Computed values

We ran DFT-r2SCAN on CuYCaTe2S (Cmcm) and found that its energy above the convex hull is 67 meV atom⁻¹, its atomization energy per atom is 4.43 eV per atom, its mass density is 5.26 g/cm3 and its SOC-corrected formation energy is -1.492 eV per atom. When TbVO4 (terbium vanadium oxide) (I41/amd) is calculated with DFT-r2SCAN (remark: 4f levels left out), the energy above the convex hull is 0.0 meV atom⁻¹ and the mass density is 5.64 g/cm3. We ran r2SCAN+rVV10 on RbCaCdCl5 (C2/c) and found that its energy above the convex hull is 60 meV atom⁻¹, its atomization energy per atom is 3.50 eV per atom and its mass density is 2.81 g/cm3. When C10H9ClN2O4 (P21) is calculated with r2SCAN+rVV10, the energy above the convex hull is 364 meV atom⁻¹, the atomization energy per atom is 4.88 eV per atom and the mass density is 1.68 g/cm3. We ran r2SCAN+U+rVV10 on C10H12Cl6FeO8Ru2 (P21/c) and found that its energy above the convex hull is 113 meV atom⁻¹ and its mass density is 2.28 g/cm3. When Na2PbNpS4 (sodium lead neptunium sulfide) (P2/m) is calculated with DFT-r2SCAN, the energy above the convex hull is 20 meV atom⁻¹, the atomization energy per atom is 4.10 eV per atom, the mass density is 5.29 g/cm3 and the SOC-corrected formation energy is -1.418 eV per atom. When La2PuO6 (lanthanum plutonium oxide) (Immm) is calculated with r2SCAN+U, the energy above the convex hull is 75 meV atom⁻¹ and the mass density is 8.04 g/cm3. When SnScAuSeS2 (Cmcm) is calculated with DFT-r2SCAN, the energy above the convex hull is 82 meV atom⁻¹, the atomization energy per atom is 4.22 eV per atom, the mass density is 5.98 g/cm3 and the SOC-corrected formation energy is -1.017 eV per atom. We ran DFT-r2SCAN on Ra2SrReO6 (radium strontium rhenium oxide) (R-3) and found that its energy above the convex hull is 0.0 meV atom⁻¹, its atomization energy per atom is 5.58 eV per atom, its mass density is 8.40 g/cm3 and its SOC-corrected formation energy is -2.644 eV per atom. We ran r2SCAN+rVV10 on C28H34N4 (P-1) and found that its energy above the convex hull is 139 meV atom⁻¹, its atomization energy per atom is 4.82 eV per atom and its mass density is 1.27 g/cm3. We ran DFT-r2SCAN on Li3Y2USe6 (C2/m) and found that its energy above the convex hull is 14 meV atom⁻¹, its atomization energy per atom is 4.63 eV per atom, its mass density is 5.30 g/cm3 and its SOC-corrected formation energy is -1.814 eV per atom. We ran r2SCAN+U+rVV10 on TlMnInI4 (P21/m) and found that its energy above the convex hull is 45 meV atom⁻¹, its mass density is 5.30 g/cm3 and its SOC-corrected formation energy is -0.641 eV per atom. When C7H6HgI2N2 (P21/c) is calculated with r2SCAN+rVV10, the energy above the convex hull is 185 meV atom⁻¹, the atomization energy per atom is 4.59 eV per atom, the mass density is 3.61 g/cm3 and the SOC-corrected formation energy is -0.082 eV per atom. We ran r2SCAN+U+rVV10 on Cu2AuBr8 (copper gold bromide) (C2/m) and found that its energy above the convex hull is 111 meV atom⁻¹, its mass density is 4.85 g/cm3 and its SOC-corrected formation energy is -0.198 eV per atom. We ran r2SCAN+U on KV3O7 (C2/m) and found that its energy above the convex hull is 5 meV atom⁻¹ and its mass density is 3.54 g/cm3. We ran r2SCAN+rVV10 on BiN3S4Cl4 (P-1) and found that its energy above the convex hull is 232 meV atom⁻¹, its atomization energy per atom is 3.11 eV per atom, its mass density is 3.04 g/cm3 and its SOC-corrected formation energy is -0.199 eV per atom. We ran r2SCAN+U on CaFePuO6 (calcium iron plutonium oxide) (P-31c) and found that its energy above the convex hull is 104 meV atom⁻¹ and its mass density is 5.97 g/cm3. We ran r2SCAN+U on Na2BaMnF6 (sodium barium manganese fluoride) (R3) and found that its energy above the convex hull is 61 meV atom⁻¹ and its mass density is 3.90 g/cm3. We ran r2SCAN+rVV10 on MgSe (magnesium selenide) (P63/m) and found that its energy above the convex hull is 120 meV atom⁻¹, its atomization energy per atom is 3.61 eV per atom and its mass density is 2.73 g/cm3. Experiment gives MgSe (cubic) a density of 4.2 g/cm³. Experiment gives MgSe (phase not stated) a cohesive energy of 662 kJ/mol (heats of formation). We ran r2SCAN+rVV10 on Sr2PbI6 (strontium lead iodide) (C2/m) and found that its energy above the convex hull is 10 meV atom⁻¹, its atomization energy per atom is 3.28 eV per atom, its mass density is 4.74 g/cm3 and its SOC-corrected formation energy is -1.488 eV per atom. We ran r2SCAN+rVV10 on C7H6AgF3N4O3S (P21) and found that its energy above the convex hull is 297 meV atom⁻¹, its atomization energy per atom is 4.67 eV per atom and its mass density is 2.38 g/cm3. When SnFe2Br6Cl2 (P-3) is calculated with r2SCAN+U+rVV10, the energy above the convex hull is 173 meV atom⁻¹, the mass density is 3.43 g/cm3 and the SOC-corrected formation energy is -0.721 eV per atom. When RbAgBiBr6 (rubidium silver bismuth bromide) (C2) is calculated with r2SCAN+rVV10, the energy above the convex hull is 61 meV atom⁻¹, the atomization energy per atom is 2.60 eV per atom, the mass density is 4.47 g/cm3 and the SOC-corrected formation energy is -0.839 eV per atom. We ran r2SCAN+rVV10 on Tl5AcSe4 (C2/m) and found that its energy above the convex hull is 31 meV atom⁻¹, its atomization energy per atom is 3.53 eV per atom, its mass density is 8.05 g/cm3 and its SOC-corrected formation energy is -0.835 eV per atom. We ran r2SCAN+rVV10 on PdK2Br4F2 (C2/m) and found that its energy above the convex hull is 49 meV atom⁻¹, its atomization energy per atom is 3.04 eV per atom and its mass density is 3.97 g/cm3. When Ca6Sn2O (calcium tin oxide) (Fm-3m) is calculated with DFT-r2SCAN, the energy above the convex hull is 30 meV atom⁻¹, the atomization energy per atom is 3.66 eV per atom, the mass density is 3.45 g/cm3 and the SOC-corrected formation energy is -1.230 eV per atom. When intermetallic LiVIrGa (F-43m) is calculated with DFT-r2SCAN, the energy above the convex hull is 0.0 meV atom⁻¹, the atomization energy per atom is 4.64 eV per atom, the mass density is 10.12 g/cm3 and the SOC-corrected formation energy is -0.580 eV per atom. We ran r2SCAN+rVV10 on TlAs4O6Br (P6/mmm) and found that its energy above the convex hull is 0.0 meV atom⁻¹, its atomization energy per atom is 4.01 eV per atom, its mass density is 5.26 g/cm3 and its SOC-corrected formation energy is -1.225 eV per atom. We ran r2SCAN+U+rVV10 on BaCu2MnCl8 (barium copper manganese chloride) (C2/m) and found that its energy above the convex hull is 94 meV atom⁻¹ and its mass density is 3.28 g/cm3. We ran r2SCAN+rVV10 on C5H11NO2 (P21/c) and found that its energy above the convex hull is 80 meV atom⁻¹, its atomization energy per atom is 4.34 eV per atom and its mass density is 1.26 g/cm3. When C16H28Cu4I4N4O2S2 (P-1) is calculated with r2SCAN+rVV10, the energy above the convex hull is 180 meV atom⁻¹, the atomization energy per atom is 4.23 eV per atom, the mass density is 2.64 g/cm3 and the SOC-corrected formation energy is -0.190 eV per atom. We ran DFT-r2SCAN on Yb2GeS4 (P21/m) and found that its energy above the convex hull is 112 meV atom⁻¹, its atomization energy per atom is 4.31 eV per atom, its mass density is 5.81 g/cm3 and its SOC-corrected formation energy is -1.466 eV per atom.